Formula & Space group & Case & Method & Remark & Conduction-band effective mass [m_e] \\
\hline
triclinic C8H3ClO3 & P-1 & - & r²SCAN+rVV10 & - & 18.00 \\
monoclinic Ag3SeF & P21/c & - & DFT (r2SCAN) & - & 0.17 \\
trigonal LaPtSbO6 & P312 & - & vdW-DF-C09 & doubtful & 1.52 \\
tetragonal SrCdIn2Cl6 & P4mm & - & r²SCAN+rVV10 & - & 0.59 \\
Lu2MgCrO6 & P-1 & - & r²SCAN+U & - & 5.10 \\
monoclinic K2ZrI4Cl2 & C2/m & - & r²SCAN+rVV10 & - & 1.40 \\
SmDy2YN4 & P2/m & - & DFT (r2SCAN) & - & 0.19 \\
trigonal RbCrSe2O8 & P-3 & cell parameters taken from RbCrS2O8 & vdW-DF2 & doubtful & 3.24 \\
triclinic InSe3 & P1 & - & r²SCAN+D3(BJ) & - & 0.30 \\
triclinic Sn2Ge2O7 & P-1 & - & DFT (r2SCAN) & - & 1.40 \\
triclinic C7H6N4O & P-1 & - & r²SCAN+rVV10 & doubtful & 5.14 \\
trigonal Pb2SrS3 & P-3m1 & - & WC & - & 0.23 \\